When GeSi₂ (P3m1) is calculated with r2SCAN meta-GGA, the unit cell volume is 251.0 Å³, the number of atoms in the cell is 12 and the volume per atom is 20.92 Å³.
When wurtzite magnesium sulfide is calculated with GGA-PBEsol, the unit cell volume is 90.09 Å³ and the number of formula units Z is 2.